{"formula": "PuYI₆", "sg": "C2", "xc": "r2SCAN+rVV10", "VB effective density of states at 300 K [per cm³]": 2.2e+21, "VB1–VB2 splitting in the spin channel of the VBM [eV]": 0.09, "energy separation between the spin-up and spin-down valence-band maxima [eV]": 0.75}